Computed values

Within r2SCAN, Yb₂BiO₂(AsO₄) [#36] is found to have a ΔE_hull of 165 meV per atom, an atomisation energy per atom of 4.88 eV per atom, a D(EF) of 0.63 per eV per atom, a bare Sommerfeld coefficient of 14.8 mJ/(mol K²), a ρ_calc of 8.13 g/cm³ and a SOC-corrected formation energy of -2.219 eV per atom.

Within r2SCAN+rVV10, Ba₆Sb₂AsTe [#14] is found to have a ΔE_hull of 108 meV per atom, an atomisation energy per atom of 3.79 eV per atom, a D(EF) of 0.27 per eV per atom, a bare Sommerfeld coefficient of 6.4 mJ/(mol K²), a ρ_calc of 4.68 g/cm³ and a SOC-corrected formation energy of -1.344 eV per atom.

TiW [#11] was studied in r2SCAN, where its ΔE_hull equals 68 meV per atom, its atomisation energy per atom equals 6.31 eV per atom, its D(EF) equals 1.06 per eV per atom, its bare Sommerfeld coefficient equals 5.02 mJ/(mol K²), its ρ_calc equals 11.91 g/cm³ and its SOC-corrected formation energy equals 0.023 eV per atom.

Within r2SCAN+U, Bi₂FeF₁₁ [#72] is found to have a ΔE_hull of 138 meV per atom, a D(EF) of 0.13 per eV per atom, a bare Sommerfeld coefficient of 4.3 mJ/(mol K²), a ρ_calc of 5.40 g/cm³ and a SOC-corrected formation energy of -2.123 eV per atom.

Pd₄Cu₃Bi [#123] was studied in r2SCAN, where its ΔE_hull equals 35 meV per atom, its atomisation energy per atom equals 3.94 eV per atom, its D(EF) equals 0.34 per eV per atom, its bare Sommerfeld coefficient equals 6.48 mJ/(mol K²), its ρ_calc equals 11.54 g/cm³ and its SOC-corrected formation energy equals -0.113 eV per atom.

InMo₃S₃ [#176] was studied in r2SCAN, where its ΔE_hull equals 27 meV per atom, its atomisation energy per atom equals 4.63 eV per atom, its D(EF) equals 0.009 per eV per atom, its bare Sommerfeld coefficient equals 0.14 mJ/(mol K²) and its ρ_calc equals 5.69 g/cm³.

Within r2SCAN, TiAgZn₆ [#38] is found to have a ΔE_hull of 45 meV per atom, an atomisation energy per atom of 2.14 eV per atom, a D(EF) of 0.36 per eV per atom, a bare Sommerfeld coefficient of 6.80 mJ/(mol K²) and a ρ_calc of 7.65 g/cm³.

KTlAu2Te2 [P-3m1] was studied in r2SCAN+rVV10, where its ΔE_hull equals 10 meV per atom, its atomisation energy per atom equals 3.11 eV per atom, its D(EF) equals 0.02 per eV per atom, its bare Sommerfeld coefficient equals 0.36 mJ/(mol K²), its ρ_calc equals 8.30 g/cm³ and its SOC-corrected formation energy equals -0.425 eV per atom.

CrCo7 [P-6m2] was studied in r2SCAN, where its ΔE_hull equals 108 meV per atom, its atomisation energy per atom equals 4.46 eV per atom, its D(EF) equals 0.80 per eV per atom, its bare Sommerfeld coefficient equals 15.12 mJ/(mol K²) and its ρ_calc equals 8.88 g/cm³.

Within r2SCAN, AuGeS [#38] is found to have a ΔE_hull of 92 meV per atom, an atomisation energy per atom of 3.53 eV per atom, a D(EF) of 0.36 per eV per atom, a bare Sommerfeld coefficient of 2.55 mJ/(mol K²), a ρ_calc of 7.66 g/cm³ and a SOC-corrected formation energy of -0.103 eV per atom.

V₅Mo₂Al₂ [#2] was studied in r2SCAN, where its ΔE_hull equals 113 meV per atom, its atomisation energy per atom equals 4.79 eV per atom, its D(EF) equals 0.82 per eV per atom, its bare Sommerfeld coefficient equals 17.46 mJ/(mol K²) and its ρ_calc equals 6.52 g/cm³.

Within r2SCAN, Ba₅Pd₂ [#15] is found to have a ΔE_hull of 30 meV per atom, an atomisation energy per atom of 2.99 eV per atom, a D(EF) of 0.64 per eV per atom, a bare Sommerfeld coefficient of 10.64 mJ/(mol K²) and a ρ_calc of 4.97 g/cm³.